According to HSE06, LaPdIn2 [Cmcm] has a unit cell volume of 381.0 Å³, a number of formula units Z of 4 and a volume per atom of 23.82 Å³.

According to PBE, KPd2Si2 [I4/mmm] has a volume of the unit cell of 192.3 Å³ and a number of formula units Z of 2.

According to r²SCAN, La2Ti4O11 [P63] has a conventional cell volume (Z = 2) of 389.6 Å³ and a volume per atom of 11.46 Å³.

At the EAM (force field) level, ZrTi [P-3m1] shows a unit cell volume of 82.37 Å³ and a number of formula units Z of 2.

According to revTPSS, CaCuGa4 [Cmcm] has a unit cell volume of 418.3 Å³, a number of atoms in the cell of 24 and a volume per atom of 17.43 Å³.

At the PBEsol level, CaCuSnO4 [I4mm] shows a unit cell volume (Z = 2) of 163.1 Å³ and a volume per atom of 11.65 Å³.

According to r²SCAN, Y4HfRh5 [P4/mmm] has a unit cell volume (Z = 1) of 193.9 Å³.

According to PET-OMAD-S (machine-learned potential), Nb3TaC3 [Cmcm] has a unit cell volume (28 atoms) of 344.0 Å³ and a volume per atom of 12.28 Å³.

At the r²SCAN level, Cd(BH4)2 [P-4n2] shows a cell volume V of 202.4 Å³ and a number of formula units Z of 2.

According to vdW-DF3-opt2, Mg4Cu4As3P [I4mm] has a unit cell volume of 387.7 Å³ and a number of formula units Z of 2.

At the PBEsol level, Zr9O2N4 [C2/m] shows a unit cell volume of 425.1 Å³ and a number of atoms in the cell of 30.

At the HSE06 level, W4Mo [P-1] shows a unit cell volume (5 atoms) of 78.72 Å³.